Calculated properties

TaV2N3 (R32), on the lattice of TaW2N3; DFT-PBEsol; electronic DOS in a window of about ±0.2 eV centered on the Fermi energy 0.095 states/eV per atom
In₃AlN₃As (Cm, #8), in the unit cell of Ga₃AlN₃As; AM05; electronic DOS in a window of about ±0.2 eV centered on the Fermi energy 0.092 states/eV per atom
RhLiCu4 (F-43m); MS-B86bl; electronic DOS in a window of about ±0.2 eV centered on the Fermi energy 0.371 states/eV per atom
Ti (Fm-3m); rMS-RPBEl; electronic DOS in a window of about ±0.2 eV centered on the Fermi energy 1.641 states/eV per atom; average Fermi velocity 3.348 10⁵ m/s
Pt₂CuIn (I4/mmm, #139); WC; electronic DOS in a window of about ±0.2 eV centered on the Fermi energy 0.284 states/eV per atom; average Fermi velocity 9.313 10⁵ m/s
Mo2Ru3Al (Cmmm); DFT-r2SCAN; electronic DOS in a window of about ±0.2 eV centered on the Fermi energy 0.785 states/eV per atom; Drude plasma energy ħω_p averaged over directions 5.215 eV; (ρλ)_avg over directions 8.394 10⁻¹⁶ Ω m²
ordered Ge₁.₅Si₁.₅C₂ (R3m, #160); MN15-L; electronic DOS in a window of about ±0.2 eV centered on the Fermi energy 0.206 states/eV per atom
TaRuAl (I4mm, #107), in the unit cell of MoRuAl; DFT-PBEsol; electronic DOS in a window of about ±0.2 eV centered on the Fermi energy 0.632 states/eV per atom; average Fermi velocity 3.077 10⁵ m/s; Drude plasma energy ħω_p averaged over directions 3.756 eV; Drude ħω_p (ab-plane component) 3.743 eV; unscreened plasma frequency along c 3.784 eV; (ρλ)_avg over directions 11.90 10⁻¹⁶ Ω m²
ordered Ta₀.₃₇₅Nb₀.₆₂₅ (R32, #155); LAK; electronic DOS in a window of about ±0.2 eV centered on the Fermi energy 0.934 states/eV per atom
Ti3Ru2Mg3 (P-62m), on the lattice of Ti3Ru2In3; DFT-PBEsol; electronic DOS in a window of about ±0.2 eV centered on the Fermi energy 0.892 states/eV per atom
MgAlB₄ (Immm, #71); PBEsol+D3; electronic DOS in a window of about ±0.2 eV centered on the Fermi energy 0.131 states/eV per atom
BaSr₂Au₆, (101̄0)-oriented film, ~7 Å thick ({11-20} of the parent hexagonal lattice); DFT-HSE06; electronic DOS in a window of about ±0.2 eV centered on the Fermi energy 0.198 states/eV per atom
Ti3Pd4In2 (P-3m1), (10-10) surface, 11.5 Å film; DFT-HSE06; electronic DOS in a window of about ±0.2 eV centered on the Fermi energy 0.456 states/eV per atom; spin polarisation in the vicinity of the Fermi level 5.64 %; largest single-site spin moment (m_max) 1.146 μ_B
Ti₂W₃ (R3̄m, #166), (0001) in-plane biaxial strain of +1%; DFT (LDA); electronic DOS in a window of about ±0.2 eV centered on the Fermi energy 1.136 states/eV per atom; strain energy E_s 2.748 meV/atom; ⟨σ_∥⟩ (tension positive) 3.116 GPa
Ti₃InGa₂ (P4/mmm, #123); DFT-r2SCAN; electronic DOS in a window of about ±0.2 eV centered on the Fermi energy 0.625 states/eV per atom; Drude plasma energy ħω_p averaged over directions 4.184 eV; Drude ħω_p (ab-plane component) 4.846 eV; unscreened plasma frequency along c 2.355 eV; (ρλ)_avg over directions 12.85 10⁻¹⁶ Ω m²; in-plane ρλ product 9.484 10⁻¹⁶ Ω m²
NiAu₂Si (I4̄m2, #119); vdW-DF-cx; electronic DOS in a window of about ±0.2 eV centered on the Fermi energy 0.499 states/eV per atom; average Fermi velocity 4.241 10⁵ m/s